- La₇Ni₁₆ (space group I-42m, No. 121): DFT-r2SCAN room-temperature resistivity 170 micro-ohm cm
- SrAu₅ (space group P6/mmm, No. 191): PBEsol+SOC room-temperature resistivity 16 micro-ohm cm